{"compound": "rhombohedral Ca3 I1 K3 O8", "space_group": "R-3m, No. 166", "method": "r2SCAN", "conventional cell volume (hexagonal axes) [Å³]": 756.9, "number of atoms in the cell": 45, "volume per atom [Å³]": 16.82}
{"compound": "tetragonal Hf2 O8 Si1 Sn1", "space_group": "I-4m2, No. 119", "method": "PBEsol", "conventional cell volume [Å³]": 286.0, "number of formula units Z": 2}